dichlorodioxomolybdenum(VI) (MoO2Cl2), F_O (site 2 of 2) in a sheet, on 1 of 8 sublattice sites | r2SCAN+rVV10 | electron affinity: 5.83 eV
Ca3Al2As4 (C2/c), (001) surface, ending in half a plane of Ca over Al, from the bulk band edges | r²SCAN | surface electron affinity: 2.37 eV
ruarsite (RuAsS), (001) surface plane, outermost layer As, subsurface S, from the bulk band edges | r²SCAN | surface electron affinity: 4.40 eV
skutterudite Co2Ge3S3(10-11) surface, outermost layer Ge2S2, subsurface GeS2, from the bulk band edges | HSE | surface electron affinity: 3.90 eV
TaTiO4(110) surface (I4_1md), outermost layer 2 O, subsurface TiTa, from the bulk band edges | r2SCAN+U | surface electron affinity: 4.21 eV
HfZnN2(001) surface (I4_1/amd), outermost layer N, subsurface ZnHf, from the bulk band edges | r²SCAN | surface electron affinity: 2.39 eV
Ga2Ag2Te3S(11-1) surface (C2), outermost layer GaTe, subsurface Te, from the bulk band edges | r2SCAN+rVV10 | surface electron affinity: 4.38 eV
ordered Hg0.5Cd0.5Te(10-10) surface (P3m1), outermost layer a half layer of HgTe, subsurface CdTe, from the bulk band edges | r2SCAN+rVV10 | surface electron affinity: 4.97 eV
ordered Mg0.5Hg0.5S(100) surface (Pna2_1), film 7.1 angstroms in thickness | GGA-PBEsol | surface electron affinity: 4.30 eV
PtY2As2, (11-20) slab, thickness ≈ 8 Å, indices referred to the ordered cell | HISS (remark: doubtful: this k-mesh is coarse for a metal) | electron affinity: 3.57 eV
C30H26Cu3N4O10(11-1) surface (P-1), outermost layer H (out of C2H2), subsurface COH3 (out of C2O3H4), H, CO2H (out of C2O3H4), 2 C, O, CuH, H, C2H (out of C2H2) and C3NH, from the bulk band edges | HSE | surface electron affinity: 3.15 eV
Mo4GaTe4Se4(111) surface (F-43m), outermost layer Ga, subsurface Se, from the bulk band edges | HSE | surface electron affinity: 5.02 eV
rubidium silver bismuth chloride (Rb2AgBiCl6) (I4/m), (100) surface plane, film 11.0 angstroms in thickness | r2SCAN+D3(BJ)-ATM | surface electron affinity: 3.80 eV
TiCu4Se4(001) surface (I-42m), outermost layer a half layer of Cu, subsurface 2 Se, from the bulk band edges | r²SCAN | surface electron affinity: 2.76 eV
galena (lead monosulfide) (Fm-3m), (100) surface plane, outermost layer PbS, subsurface PbS, from the bulk band edges | HSE | surface electron affinity: 3.55 eV; vs experiment: PbS (Fm-3m): surface electron affinity = 4.6 eV (300 K)
ReRb2I6(111) surface (Fm-3m), film 19.4 angstroms in thickness | HSE (remark: not the ground state) | surface electron affinity: 3.96 eV